Calculated properties

HSE06 predicts that K2In2S3Te (C2) has a unit cell volume (16 atoms) of 520.7 Å³ and a volume per atom of 32.54 Å³.
r2SCAN+rVV10 gives Cs2WBr6 (Fm-3m) a unit cell volume (36 atoms) of 1210 Å³ and a volume per atom of 33.61 Å³.
r²SCAN predicts that κ-Al2O3 has a unit cell volume (40 atoms) of 359.2 Å³.
SCAN+rVV10 gives hexagonal SrLiP (P63/mmc, hexagonal) a unit cell volume of 131.6 Å³ and a number of atoms in the cell of 6.
PBEsol gives monoclinic PtPdV6Si4 (Pm, monoclinic) a unit cell volume of 157.9 Å³, a number of formula units Z of 1 and a volume per atom of 13.16 Å³.
r²SCAN gives orthorhombic BaPtIn4 (Cmcm, orthorhombic) a unit cell volume of 622.3 Å³, a number of formula units Z of 4 and a volume per atom of 25.93 Å³.
OFR2 predicts that cubic IrSn2 (Fm-3m, cubic) has a unit cell volume of 255.5 Å³ and a number of atoms in the cell of 12.
PBEsol predicts that Ba2LaRuO6 (P-1) has a unit cell volume (Z = 1) of 154.1 Å³.
PBEsol gives cubic CrPt12 (Im-3, cubic) (remark: not the ground state) a unit cell volume (Z = 2) of 394.2 Å³ and a volume per atom of 15.16 Å³.
r²SCAN gives monoclinic Li4SiO4 (Cm, monoclinic) a unit cell volume of 164.3 Å³ and a number of atoms in the cell of 18.
HSE06 gives hexagonal BaTiAs2 (P63/mmc, hexagonal) a unit cell volume (Z = 2) of 195.0 Å³.
r²SCAN predicts that Y6CrIn2N3 (C2/m) has a unit cell volume (24 atoms) of 502.4 Å³.